Calculated properties

## trigonal SSe2TeZn4 in P3m1
PBE results
cell volume: 195.0 Å³
number of formula units Z: 1
volume per atom: 24.38 Å³

## InGaSb2 in P-4m2
WC results
cell volume (4 atoms): 103.0 Å³

## monoclinic O5ScV3 in Cm
r2SCAN+U results
unit cell volume (Z = 2): 190.6 Å³

## Co2RuSn2 in Pmma
r2SCAN results
cell volume: 158.2 Å³
number of formula units Z: 2
volume per atom: 15.82 Å³